- monoclinic InSe [C2/m, monoclinic]: vdW-DF2 unit-cell volume (Z = 4) 259.8 Å³
- orthorhombic Ag3NaS2Se2Zr [Cmm2, orthorhombic]: DFT (LDA) unit-cell volume (18 atoms) 436.4 Å³, volume per atom 24.25 Å³
- cubic NPtTi3 [Pm-3m, cubic]: DFT-r2SCAN unit-cell volume (Z = 1) 67.90 Å³
- MgGa2O4 [R3m]: DFT-r2SCAN unit-cell volume (hexagonal axes, 84 atoms) 867.7 Å³, volume per atom 10.33 Å³
- MgCd3Te4 [Pm-3m]: DFT-HSE06 unit-cell volume 221.0 Å³, number of atoms in the cell 8
- rhombohedral O12Sc4Zr3 [R-3, rhombohedral]: DFT-HSE06 unit-cell volume (hexagonal axes, 114 atoms) 1322 Å³
- cubic CuPtZr6 [Pm-3, cubic]: HISS unit-cell volume (Z = 1) 161.5 Å³
- TeO3 [R-3c]: DFT-r2SCAN unit-cell volume (hexagonal axes, Z = 6) 276.9 Å³, volume per atom 11.54 Å³
- orthorhombic perovskite CoO3Y: r2SCAN+U unit-cell volume 205.0 Å³, number of formula units Z 4
- cubic GaLi [Fd-3m, cubic]: DFT-PBE unit-cell volume 244.5 Å³, number of formula units Z 8
- Fr2Na3Br4Cl [C2/m]: DFT-r2SCAN unit-cell volume 703.2 Å³, number of atoms in the cell 20, volume per atom 35.16 Å³
- BeCdGe2Sb4 [I-4]: DFT-r2SCAN unit-cell volume 454.1 Å³, number of formula units Z 2, volume per atom 28.38 Å³
- tetragonal InNp2Rh2 [P4/mbm, tetragonal]: DFT-PBEsol unit-cell volume 198.5 Å³, number of atoms in the cell 10
- orthorhombic AlB5P6 [Amm2, orthorhombic]: PET-OMat-S+D3(BJ) (machine-learned potential) unit-cell volume (Z = 2) 402.8 Å³
- monoclinic Mn2MoO7Si [Cm, monoclinic]: PET-OMat-S (machine-learned potential) unit-cell volume (22 atoms) 289.1 Å³, volume per atom 13.14 Å³
- orthorhombic CoMg2RhSi [Pmc2_1, orthorhombic]: DFT-PBEsol unit-cell volume (10 atoms) 148.7 Å³
- monoclinic C9Er7Mn4 [C2/m, monoclinic]: DFT-PBE unit-cell volume 584.4 Å³, number of formula units Z 2
- PtZn2Au [P4/mmm]: DFT-PBEsol unit-cell volume 58.68 Å³, number of formula units Z 1
- rhombohedral O3SiZn [R3c, rhombohedral]: rigid-ion Morse (force field) unit-cell volume (hexagonal axes) 265.5 Å³, number of formula units Z 6, volume per atom 8.851 Å³
- CuAl2-type FeGe2: PET-OMATPES (a learned potential that was trained on r2SCAN), at its own relaxed structure and not DFT's unit-cell volume (12 atoms) 171.5 Å³
- rhombohedral Ca2STe [R3m, rhombohedral]: DFT (LDA) unit-cell volume (hexagonal axes) 414.1 Å³, number of formula units Z 3
- cubic LaPd4Zn [F-43m, cubic]: DFT-r2SCAN unit-cell volume (Z = 4) 436.7 Å³
- rhombohedral HgS2Zn [R3m, rhombohedral]: DFT-HSE06 unit-cell volume (hexagonal axes) 274.1 Å³, number of atoms in the cell 12, volume per atom 22.84 Å³
- trigonal Ge3O8Si [P3m1, trigonal]: DFT-PBEsol unit-cell volume 238.1 Å³, number of formula units Z 1